Calculated properties

formula  space group  functional  volume of the unit cell [Å³]  number of atoms in the cell
PtRh4Ti5  P4/mmm  r²SCAN+rVV10  148.2  10